First-principles data

Cu2Ag2Pd3 (No. 12) was studied in PBEsol+DMFT, where its electronic heat capacity coefficient γ equals 3.773 mJ/(mol K²). CoSb was studied in r2SCAN, where its volume change on forming from the elements equals -17.41 %, its heat of formation equals -8.00 kJ/mol, its energy above competing phases equals 11.24 kJ/mol, its Young's modulus equals 147.300 GPa, its bulk modulus equals 100.5 GPa and its shear modulus equals 58.6 GPa. Sc3Cu2Ag (P4/mmm) was studied in r2SCAN, where its energy above hull equals 2 meV/atom, its cohesive energy equals 4.06 eV/atom, its states at Fermi level equals 0.66 per eV per atom, its unenhanced Sommerfeld coefficient equals 9.30 mJ/(mol K²) and its density equals 5.71 g/cm³. Rh5Co (P-3m1) was studied in PBEsol+DMFT, where its electronic heat capacity coefficient γ equals 36.024 mJ/(mol K²). Within PBEsol+DMFT, AuV3N (No. 221) is found to have an electronic heat capacity coefficient γ of 24.890 mJ/(mol K²). La4ScPd15 (P4/mmm) was studied in r2SCAN, where its energy above hull equals 6 meV/atom, its cohesive energy equals 4.89 eV/atom, its states at Fermi level equals 0.25 per eV per atom, its unenhanced Sommerfeld coefficient equals 11.8 mJ/(mol K²) and its density equals 10.15 g/cm³. VZrS3Se (No. 6) was studied in PBEsol+DMFT, where its electronic heat capacity coefficient γ equals 24.624 mJ/(mol K²). SnPtSr (No. 12) was studied in r2SCAN, where its energy above hull equals 40 meV/atom, its cohesive energy equals 4.47 eV/atom, its states at Fermi level equals 0.42 per eV per atom, its unenhanced Sommerfeld coefficient equals 2.94 mJ/(mol K²), its density equals 8.31 g/cm³ and its formation energy with spin-orbit coupling equals -0.868 eV/atom.